| formula | case | method | remark | highest-frequency Γ mode without LO–TO splitting [1/cm] |
|---|---|---|---|---|
| hcp Ar | at 4 GPa | rVV10 | without LO-TO splitting | 169 |